{"compound": "NiV2(PO4)3", "space_group": "P-1, triclinic", "method": "DFT-HSE06", "calculated bandgap [eV]": 1.4}
{"compound": "Cd4TeSe3", "space_group": "P-43m, cubic", "system": "Te-on-Cd antisite defect", "method": "r2SCAN+rVV10 with HSE06 band edges", "ZPL of the conduction-band-to-defect transition (initial charge state +1) [eV]": 0.79, "dFC (electron capture, initial charge state +1) [eV]": 0.47, "average phonon energy for electron capture in charge state +1 [meV]": 16, "Huang–Rhys factor (lower bound) for electron capture in the +1 charge state": 30.4, "classical activation energy for non-radiative electron capture by a centre of charge +1 [eV]": 0.05}
{"compound": "BiPS4", "space_group": "Ibca, orthorhombic", "method": "rev-vdW-DF2", "heat of formation [eV per atom]": -0.3}
{"compound": "B4PAsSb2", "space_group": "Amm2, orthorhombic", "system": "biaxially strained by -1.5% in the (010) plane", "method": "DFT-r2SCAN", "lowest optical-branch frequency at the BZ center (negative for an imaginary mode) [cm^-1]": 101.7, "average lattice thermal conductivity at 300 K [W/mK]": 182.1, "orientation-averaged phonon thermal conductivity at 300 K for isotopically pure material [W/mK]": 220.5}
{"compound": "La3RhGe2", "space_group": "Pnma, orthorhombic", "method": "DFT-r2SCAN", "5d-projected local density of states at the Fermi level per eV per lanthanum atom": 0.16, "4f-projected local density of states at the Fermi level per eV per lanthanum atom": 0.025, "4d-projected local density of states at the Fermi level per eV per rhodium atom": 0.10, "4s-projected local density of states at the Fermi level per eV per germanium atom": 0.004, "4p-projected local density of states at the Fermi level per eV per germanium atom": 0.11}
{"compound": "GaAlSb2", "space_group": "I-42d, tetragonal", "system": "Sb-on-Ga antisite defect", "method": "r2SCAN+rVV10 with HSE06 band edges", "(2+/1+) CTL above the VBM [eV]": 0.32, "(2+/1+) CTL below the CBM [eV]": 1.10, "(1+/0) CTL above the VBM [eV]": 0.72, "(1+/0) CTL below the CBM [eV]": 0.69, "(0/1−) CTL above the VBM [eV]": 1.32, "(0/1−) CTL below the CBM [eV]": 0.10}
{"compound": "Y2B", "space_group": "R-3m, rhombohedral", "method": "DFT-r2SCAN", "remark": "without LO-TO splitting", "ω_max(Γ) [cm^-1]": 444}
{"compound": "CaAlNbO5", "space_group": "C2/c, monoclinic", "method": "DFT-r2SCAN", "hole mass 6° off the bc-plane normal [m0]": 2.3, "hole mass 6° off the c-axis [m0]": 2.7, "hole effective mass along [010] [m0]": 7.3}
{"compound": "YMgNi", "space_group": "C2/m, monoclinic", "method": "DFT-r2SCAN", "density of states at the Fermi level [per eV per atom]": 0.67}
{"compound": "AgHg2GaS4", "space_group": "I-42m, tetragonal", "method": "DFT-HSE06", "heat of formation [eV per atom]": -0.4}
{"compound": "Tl2VI2Br4", "space_group": "Immm, orthorhombic", "method": "r2SCAN+U+rVV10 shifted to the HSE06 gap", "calculated excess of the optical onset over the energy gap [eV]": 0.19, "direct absorption edge (α = 10 μm⁻¹) [eV]": 1.58, "absorption coefficient at 589 nm from direct transitions [per μm]": 12, "maximum theoretical PV efficiency for a 0.5-micrometer-thick absorber (direct absorption only) [%]": 28.7}
{"compound": "antifluorite Mg2Sn", "space_group": "Fm-3m, cubic", "system": "substitutional B on the Sn site", "method": "DFT-HSE06", "(0/1−) CTL above the VBM [eV]": 0.01, "(0/1−) CTL below the CBM [eV]": 0.18}
{"compound": "Cu4TiS4", "space_group": "I-42m, tetragonal", "method": "DFT-r2SCAN", "Cu-projected ⟨ωph⟩ [cm^-1]": 123, "Ti-projected ⟨ωph⟩ [cm^-1]": 301, "S-projected ⟨ωph⟩ [cm^-1]": 271}
{"compound": "Zr2Te3", "space_group": "C2/m, monoclinic", "method": "r2SCAN+rVV10", "number of electrons in occupied 4d states per Zr atom": 3.1, "DOS-weighted average of E − EF over occupied Zr 4d states [eV]": -2.95, "number of electrons in occupied 5s states per Te atom": 1.7, "DOS-weighted average of E − EF over occupied Te 5s states [eV]": -12.02, "number of electrons in occupied 5p states per Te atom": 4.4, "DOS-weighted average of E − EF over occupied Te 5p states [eV]": -3.69}
{"compound": "ZrTa(PO4)3", "space_group": "R3c, rhombohedral", "method": "DFT-r2SCAN", "largest electro-optic tensor element rij [pm/V]": 1.14, "maximum n³r [pm/V]": 5.62, "maximum n³r/ε with ε along the applied field [pm/V]": 0.62}
{"compound": "Si3N2O3", "space_group": "Cmcm, orthorhombic", "method": "DFT-PBEsol", "crystal density [g/cm^3]": 3.765, "mean distance to the closest neighbouring atom [Å]": 1.781, "lattice parameter a [Å]": 3.490, "b lattice parameter [Å]": 8.960, "lattice parameter c [Å]": 9.042, "mean distance d_avg of the 6 nearest atoms from the Si site [Å]": 1.850}
{"compound": "Mg2SnGeN4", "space_group": "Pmn21, orthorhombic", "system": "[100] axis strained uniaxially by -1.5%", "method": "DFT-HSE06", "calculated bandgap [eV]": 2.8}
{"compound": "Sr2CaMgSe4", "space_group": "P2/m", "method": "r2SCAN+rVV10", "electron band mass [m0]": 0.44}
{"compound": "B20 RuGe", "space_group": "P213, cubic", "system": "[110] axis strained uniaxially by -0.5%", "method": "SevenNet-0 (machine-learned potential)", "remark": "without LO-TO splitting", "ω_max(Γ) [cm^-1]": 223}
{"compound": "Ca2PdSnO6", "space_group": "P21/c", "method": "DFT-r2SCAN", "C44 [GPa]": 86.8, "C55 [GPa]": 64.8, "C66 [GPa]": 93.7, "C15 [GPa]": -4.7, "C25 [GPa]": -2.0, "C35 [GPa]": 9.6}
{"compound": "Sr16Zr7SbO32", "space_group": "P-1, triclinic", "method": "r2SCAN0", "heat of formation [eV per atom]": -3.3}
{"compound": "Y5PdZn4", "space_group": "P4/mmm, tetragonal", "method": "DFT-r2SCAN", "C11 [GPa]": 112, "C12 [GPa]": 52.0, "C13 [GPa]": 50.1, "C33 [GPa]": 104, "C44 [GPa]": 41.5, "C66 [GPa]": 45.9}
{"compound": "Sc4PdPt2", "space_group": "R-3m, rhombohedral", "method": "DFT-r2SCAN", "intensity reflection coefficient at 450 nm [%]": 31, "intensity reflection coefficient at 550 nm [%]": 41, "intensity reflection coefficient at 633 nm [%]": 50, "intensity reflection coefficient at 650 nm [%]": 53}
{"compound": "Mg2SiSe4", "space_group": "I-42m, tetragonal", "method": "r2SCAN+rVV10", "⟨V_Bader⟩(Mg) [Å3]": 6.9, "⟨V_Bader⟩(Si) [Å3]": 8.3, "⟨V_Bader⟩(Se) [Å3]": 40.9}
{"compound": "Sr2SnRuO6", "space_group": "C2/m", "method": "DFT-PBEsol", "calculated bandgap [eV]": 0.0}
{"compound": "Y3TaB7", "space_group": "Cmcm, orthorhombic", "method": "DFT-r2SCAN", "bulk modulus B0 [GPa]": 169}
{"compound": "BaCa2Cu2Al2", "space_group": "R-3m, rhombohedral", "method": "DFT-PBEsol", "volume per atom [Å³/atom]": 27}
{"compound": "Ca2GaRuO6", "space_group": "P21/c", "method": "DFT-r2SCAN", "pressure derivative of the band gap [meV/GPa]": -3.6, "calculated V(dE_g/dV) [eV]": 0.66, "calculated direct-gap volume deformation potential aV [eV]": 0.84, "logarithmic volume derivative of the magnetic moment": 0.12, "incompressibility K [GPa]": 183}
{"compound": "Sr4Nb2O9", "space_group": "P63/m, hexagonal", "method": "r2SCAN shifted to the HSE06 gap", "direct absorption edge (α = 1 μm⁻¹) [eV]": 5.55, "calculated excess of the optical onset over the energy gap [eV]": 0.14, "direct absorption edge (α = 10 μm⁻¹) [eV]": 6.06, "absorption coefficient at 589 nm from direct transitions [per μm]": 0.00, "maximum theoretical PV efficiency for a 0.5-micrometer-thick absorber (direct absorption only) [%]": 0.0}
{"compound": "MgCd3STe3", "space_group": "Pm, monoclinic", "method": "MACE-MPA-0 (machine-learned potential)", "remark": "without LO-TO splitting", "ω_max(Γ) [cm^-1]": 276}
{"compound": "K2Ni2CrSe4", "space_group": "C2/m, monoclinic", "method": "DFT-r2SCAN", "3d-projected local density of states at the Fermi level per eV per nickel atom": 0.59, "3d-projected local density of states at the Fermi level per eV per chromium atom": 0.19, "4p-projected local density of states at the Fermi level per eV per selenium atom": 0.22}
{"compound": "CaCo2F6", "space_group": "P-31m, trigonal", "method": "r2SCAN+U", "mh* (ab plane) [m0]": 12}